Simulation summary

Rh2Te3 in R-3c was studied in PET-OMAD, quasi-harmonic to first order, at constant pressure (on a structure that the potential relaxed and DFT didn't), where its heat capacity at constant pressure at 300 K by a learned potential equals 120.5 J/(mol K).
tetragonal RhBaSi₃ in I4mm, tetragonal was studied in PET-OMat, quasi-harmonic to first order, at constant pressure, on a structure that the potential relaxed and DFT didn't, where its heat capacity at constant pressure at 300 K by a learned potential equals 117.5 J/(mol K).